Calculated properties

Task: estimate the DFT (r2SCAN) result for LaSc5Zn4 [P4/mmm].
Answer: unit cell volume (10 atoms) 209.1 Å³

Task: estimate the PET-OMat-S (machine-learned potential) result for AuGa4 [Ccce, No. 68].
Answer: unit cell volume 385.4 Å³ and number of atoms in the cell 20

Task: estimate the DFT (PBEsol) result for BiThTe [I4/mmm, No. 139].
Answer: unit cell volume (Z = 4) 360.8 Å³

Q: What does DFT (PBE) give for FePtPdNi [Cmmm]?
A: The unit cell volume is 219.0 Å³, the number of formula units Z is 4 and the volume per atom is 13.69 Å³.

Task: estimate the DFT (LDA) result for Nb3Mo [Fm-3m, No. 225].
Answer: unit cell volume 263.9 Å³ and number of atoms in the cell 16

Q: What does DFT (LDA) give for GaBr2Cl [P1, No. 1]?
A: The unit cell volume (Z = 2) is 198.4 Å³.

Task: estimate the DFT (r2SCAN) result for BaIr2O5 [Imma, No. 74].
Answer: unit cell volume 432.3 Å³ and number of formula units Z 4

Q: What does HISS give for InNbCu4 [F-43m]?
A: The unit cell volume (24 atoms) is 344.8 Å³.

Q: What does DFT (PBEsol) give for Ti3Te [Pm-3m, No. 221]?
A: The unit cell volume is 68.13 Å³, the number of formula units Z is 1 and the volume per atom is 17.03 Å³.

Task: estimate the r2SCAN+rVV10 result for PdScAlTe5 [P3m1, No. 156].
Answer: unit cell volume (80 atoms) 2276 Å³

Q: What does DFT (r2SCAN) give for Na2InIrS4 [R-3m]?
A: The unit cell volume (hexagonal axes, 24 atoms) is 459.8 Å³ and the volume per atom is 19.16 Å³.

Q: What does DFT (r2SCAN) give for Y2FeIrSi2 [P-4m2]?
A: The unit cell volume (6 atoms) is 110.3 Å³.

Q: What does DFT (r2SCAN) give for Na5AgSi2S7 [C2/c]?
A: The unit cell volume (60 atoms) is 1303 Å³.

Q: What does PBE+D3(BJ) give for ZnSe [P63/mmc, No. 194]?
A: The unit cell volume is 74.31 Å³ and the number of formula units Z is 2.

Task: estimate the PET-MAD-S 1.6 (machine-learned potential) result for Ir4ZnAlB4 [C2/m, No. 12] (remark: doubtful: it relaxed to a cell whose proportions differ from the given one's by over 8%).
Answer: unit cell volume 222.7 Å³ and number of atoms in the cell 20

Task: estimate the DFT (r2SCAN) result for cubic SrCl2.
Answer: unit cell volume 342.2 Å³ and number of formula units Z 4

Task: estimate the r2SCAN+rVV10 result for Zn15RhTe16 [I-42m, No. 121].
Answer: unit cell volume (64 atoms) 1787 Å³ and volume per atom 27.92 Å³

Q: What does DFT (PBEsol) give for Mn2PtNi5 [P4/mmm, No. 123]?
A: The unit cell volume (Z = 1) is 91.66 Å³.

Task: estimate the DFT (LDA) result for Mg8Zr2As3Se7 [P-6m2, No. 187].
Answer: unit cell volume 392.8 Å³ and number of formula units Z 1

Q: What does DFT (r2SCAN) give for Zn2TiMoN4 [P-3m1, No. 164]?
A: The unit cell volume (32 atoms) is 331.5 Å³ and the volume per atom is 10.36 Å³.

Task: estimate the r2SCANh result for LiMgAlH6 [P321].
Answer: unit cell volume (Z = 3) 236.8 Å³ and volume per atom 8.770 Å³

Q: What does DFT (LDA) give for chalcopyrite CdGeAs2 [I-42d, No. 122]?
A: The unit cell volume is 389.2 Å³ and the number of formula units Z is 4.

Q: What does r2SCAN+rVV10 give for WC-type VN [P-6m2, No. 187]?
A: The unit cell volume (Z = 1) is 16.96 Å³.

Q: What does DFT (r2SCAN) give for vacancy-ordered double perovskite Rb2SnCl6 [Fm-3m, No. 225]?
A: The unit cell volume is 1048 Å³, the number of formula units Z is 4 and the volume per atom is 29.10 Å³.